ordered Zn$_{0.75}$Hg$_{0.25}$S (P-43m, No. 215)
functional: DFT-PBEsol
unit cell volume (8 atoms): 165.3 Å³
volume per atom: 20.66 Å³